First-principles data

DFT (r2SCAN) gives YSc2Au4Zn in R-3m, no. 166 a Poisson's ratio of 0.40, a density ρ of 10.9 g/cm³ and a hydrostatic bulk modulus of 92.0 GPa.